First-principles data

Ti2WIn (P4/mmm)
functional: r2SCAN+rVV10
volume of the unit cell (Z = 1): 68.92 Å³

FeRuSi8 (Cmmm)
functional: BEEF-vdW
cell volume V: 299.7 Å³
number of atoms in the cell: 20